First-principles data

crystal & symmetry & functional & Cr–Fe nearest-neighbor distance [angstrom] & Cr–Mn nearest-neighbor distance [angstrom] \\
\hline
CrMnFe & I4mm & r2SCAN meta-GGA & 2.51 & 2.54 \\